Computed values

r2SCAN meta-GGA gives Ba2LaTeO6 in C2/m a Te magnetic moment of 0.08 μ_B.
r2SCAN+rVV10 predicts that Ba2YInTe5 in Cmc2_1 (temperature: 300 K) has a median mean free path Λ of thermal energy carriers of 23 nm, a median group velocity v_g of the heat carriers of 1.4 km s⁻¹ and a median relaxation time of heat-carrying phonons of 15 ps.
r2SCAN with spin–orbit coupling gives Ca4AsNSe in I4mm a spin splitting ΔE_VB of 0.00 meV and a conduction-band spin splitting of 0.00 meV.
HSE06 with spin–orbit coupling gives β′-Mg9Si5 an intrinsic thermopower at 600 K of -56 μV/K.
r2SCAN meta-GGA gives Ba2(BO3)I in P-3m1 an E_hull of 0.0 meV atom⁻¹, an E_coh of 5.72 eV atom⁻¹, a volumetric mass density of 4.78 g/cm^3 and a ΔH_f (incl. SOC) of -2.854 eV atom⁻¹.
DFT (PBEsol) gives BaSrAl2Ga2O8 in P-3 (-0.5% biaxial strain in the (0001) plane) a calculated minimum direct band gap of 3.628 eV.
HSE06 hybrid DFT predicts that TlCu7S4 in P4/n has a calculated band-gap energy of 1.6 eV.
SevenNet-0 (machine-learned potential) predicts that In2Ga4P5As in P3m1 has an E_f of -0.3 eV atom⁻¹.
r2SCAN meta-GGA predicts that MgCu4Sn-type YMgNi4 has an Y magnetic moment of -0.04 μ_B and a Ni magnetic moment of 0.16 μ_B.
r2SCAN meta-GGA predicts that SrMg(SO4)2 in R-3 (temperature: 300 K) has a median mean free path Λ of thermal energy carriers of 7.0 nm, a median group velocity v_g of the heat carriers of 2.7 km s⁻¹ and a median relaxation time of heat-carrying phonons of 2.6 ps.
r2SCAN meta-GGA gives NbPt6In in P4/mmm a modulus of elasticity in shear of 90.4 GPa, an elastic modulus (E) of 241 GPa, a Poisson's ratio of 0.33, a volumetric mass density of 18 g/cm^3, a bulk modulus −V(∂P/∂V) of 238 GPa and an A_U of 0.18.
r2SCAN+U+rVV10 shifted to the HSE06 gap predicts that KMnBr4 in P-1 has a long-wavelength refractive index of 2.20, a high-frequency dielectric constant ε_∞ of 4.82, a refractive index at a wavelength of 589 nm of 2.02, a Δn (long-wavelength limit) of 0.592, a birefringence at 589 nm of 0.333 and an absorption threshold for vertical transitions at α = 1 μm⁻¹ of 1.43 eV.